Task: estimate the r²SCAN result for ZrTiMn11 [Cm].
Answer: elastic tensor component C$_{44}$ 53.1 GPa, elastic tensor component C$_{55}$ 66.9 GPa, elastic tensor component C$_{66}$ 54.2 GPa, elastic tensor component C$_{15}$ 3.5 GPa, elastic tensor component C$_{25}$ -11.4 GPa and elastic tensor component C$_{35}$ 9.6 GPa